Ca2GaO6V [P21/c] | DFT (r2SCAN) | energy above hull (E_hull) 65 meV per atom | cohesive energy Ec 5.67 eV/atom | density ρ 4.62 g/cm³
AlZnZr2 [I4/mmm] | DFT (r2SCAN) | DOS at EF 0.76 per eV per atom